DFT results

When CuAlSnSe4 (tetragonal) is measured, the band gap is 1.9 eV. HSE06 gives CuAlSnSe4 (#82) a calculated lowest direct bandgap of 1.59 eV, a bandgap calculated with spin–orbit coupling (SOC) of 1.51 eV and a calculated smallest direct gap including spin–orbit coupling (SOC) of 1.51 eV.
r2SCAN gives Cu3AlSe4 (#121) (remark: metallic, and in good metals electrons carry most of the heat) a K/G of 4.02, a longitudinal sound velocity v_L of 4.31 km s⁻¹, a v_t of 1.86 km s⁻¹, an average sound speed v_avg of 2.10 km s⁻¹, a Debye characteristic temperature of 227 K and a minimum phonon thermal conductivity of 0.59 W/m·K.
r²SCAN+rVV10 gives CaZn(TeO3)2 (C2/c) a mean Bader atomic volume of calcium of 12.5 Å3, a mean Bader atomic volume of zinc of 11.7 Å3, a mean Bader atomic volume of tellurium of 21.3 Å3 and a mean Bader atomic volume of oxygen of 16.9 Å3.
r2SCAN predicts that Sc4CoAs (#62) has an average partial charge on scandium by Bader partitioning of 1.30 e, an average partial charge on cobalt by Bader partitioning of -3.07 e and an average partial charge on arsenic by Bader partitioning of -2.14 e.
r2SCAN predicts that Sc3P (#63) has a ρ × λ (worst axis) of 78.0 ×10⁻¹⁶ Ω m².
r2SCAN predicts that Ti3SnO8(011) surface (#71) (terminated by 2 O, with 2 Ti beneath, from the bulk band edges) has an E_vac − E_VBM of 7.80 eV.
r2SCAN gives V2Zn3 (I4/mmm) an atomic volume of 13.8 Å³ per atom.
r2SCAN gives MoCr2Si (Ama2) a Mo 4d partial density of states at the Fermi level per eV per Mo atom of 0.39, a Cr 3d partial density of states at the Fermi level per eV per Cr atom of 0.69 and a Si 3p partial density of states at the Fermi level per eV per Si atom of 0.13.